First-principles data

Ca<sub>12</sub>Ba [I4/mmm, tetragonal] | r2SCAN | mean Bader charge (Ba): 1.10 e
Mn<sub>2</sub>BaCsI<sub>8</sub> [P-3, trigonal] | r2SCAN+U+rVV10 | mean Bader charge (Cs): 0.87 e | mean Bader charge (Ba): 1.52 e | mean Bader charge (Mn): 1.16 e | mean Bader charge (I): -0.59 e
Al<sub>4</sub>Au<sub>4</sub>Mg<sub>5</sub> [I4/m, tetragonal] | r2SCAN | mean Bader charge (Mg): 1.56 e | mean Bader charge (Au): -3.09 e | mean Bader charge (Al): 1.13 e
CsLi2YI6 [P1] | r2SCAN+rVV10 | mean Bader charge (Cs): 0.84 e | mean Bader charge (Li): 0.90 e | mean Bader charge (Y): 1.99 e | mean Bader charge (I): -0.77 e
TaV4Mo5 [P4/mmm] | r2SCAN | mean Bader charge (Ta): 0.51 e | mean Bader charge (V): 0.65 e | mean Bader charge (Mo): -0.62 e
BiY<sub>3</sub>K<sub>4</sub>Se<sub>8</sub> [R-3m, rhombohedral] | r2SCAN+rVV10 | mean Bader charge (K): 0.80 e | mean Bader charge (Y): 1.98 e | mean Bader charge (Bi): 1.21 e | mean Bader charge (Se): -1.29 e
ordered Ba<sub>1.5</sub>Ca<sub>0.5</sub>Zn [P4mm, tetragonal] | r2SCAN | mean Bader charge (Ba): 0.76 e | mean Bader charge (Ca): 0.90 e | mean Bader charge (Zn): -1.59 e
C<sub>18</sub>H<sub>26</sub>N<sub>2</sub>O<sub>20</sub>Yb<sub>2</sub> [P-1, triclinic] | r2SCAN+rVV10 | mean Bader charge (N): -1.33 e | mean Bader charge (H): 0.43 e | mean Bader charge (Yb): 2.28 e | mean Bader charge (C): 0.69 e | mean Bader charge (O): -1.28 e